1. rhombohedral Ga3Rh4Mg (R-3m, rhombohedral): r2SCAN meta-GGA Drude plasma frequency 4.7 eV, rms Fermi velocity 0.71 ×10⁶ m/s, electron–phonon coupling-weighted log-average phonon energy ħω_log 18 meV, ħω̄_2 22 meV, EPC constant λ × second moment of the phonon energy ⟨ω²⟩ 36 meV², λ-weighted median phonon energy 18 meV
2. Zr4BN (Imma): r2SCAN meta-GGA Drude plasma frequency 2.6 eV, rms Fermi velocity 0.37 ×10⁶ m/s, spin-summed Fermi-level DOS 0.34 per eV per atom, electron-phonon coupling strength 0.20, λtr 0.22, energy below which phonons contribute 50% of the transport coupling constant λtr 22 meV